Calculated properties

magnesium hydroxyfluoride [Pnma] by DFT (r2SCAN) => bulk elastic modulus 75 GPa